First-principles data

formula, space group, theory, result
Ir1 Mg1 Si1 Zn1, P6₃mc, DFT (r2SCAN), interband ε2 (0.5 eV) 5.9; interband ε2 (0.75 eV) 9.3; interband ε2 (1 eV) 6.3; interband ε2 (1.25 eV) 8.5; interband ε2 (1.5 eV) 12; interband ε2 (2 eV) 12
Ca1 Ge2 Ir1, Cmcm, DFT (r2SCAN), interband ε2 (3 eV) 9.8; interband ε2 (5 eV) 8.0